DFT results

When BaAg<sub>4</sub>In<sub>6</sub> intermetallic (space group P-6m2, No. 187) is calculated with DFT (r2SCAN) (remark: metallic, and in good metals electrons carry most of the heat), the K/μ is 2.88, the v<sub>l</sub> is 3.24 km/s, the speed of sound (transverse waves) is 1.58 km/s, the average elastic wave velocity v<sub>m</sub> is 1.77 km/s, the characteristic Debye temperature Θ is 183 K and the lower limit of lattice thermal conductivity is 0.43 W/m·K.
When an oxygen dopant on a selenium site (O<sub>Se</sub>) in TeSe (space group P1, No. 1) (site 1a at 0.5 0.22 0.17, in the growth that favours it most) is calculated with r2SCAN+rVV10 with HSE06 band edges (remark: further charges may be stable), the defect formation energy at the valence band maximum (q = +2) is 1.30 eV, the defect formation energy at the valence band maximum (q = +1) is 1.85 eV, the defect formation energy at the valence band maximum (q = 0) is 1.22 eV and the defect formation energy at the valence band maximum (q = -2) is 2.60 eV.